Computed values

EAM (force field) run on AlCo4Ti [F-43m, #216] finished: unit cell volume = 318.5 Å³, number of atoms in the cell = 24
PET-OMAD-S (machine-learned potential) run on Ga2Sc3N5 [C2/m, #12] finished: unit cell volume = 210.1 Å³, number of formula units Z = 2
r²SCAN50+SOC run on GeS2 [P4_12_12, #92] finished: volume of the unit cell = 279.4 Å³, number of formula units Z = 4, volume per atom = 23.29 Å³
r2SCAN meta-GGA run on NaBeAs [P213] finished: conventional cell volume (Z = 4) = 229.2 Å³
r2SCAN meta-GGA run on In4AuPdSr2 [Amm2, #38] finished: unit cell volume = 404.0 Å³, number of atoms in the cell = 16
DFT-LDA run on NiN [F-43m] finished: volume of the conventional unit cell = 75.30 Å³, number of atoms in the cell = 8, volume per atom = 9.413 Å³
GFN1-xTB (tight binding) run on GeSi2 [P3m1, #156] finished: conventional cell volume = 136.3 Å³, number of formula units Z = 2
r²SCAN+D3(BJ) run on Pt2SnS6 [C2/m, #12] finished: unit cell volume (18 atoms) = 368.6 Å³, volume per atom = 20.48 Å³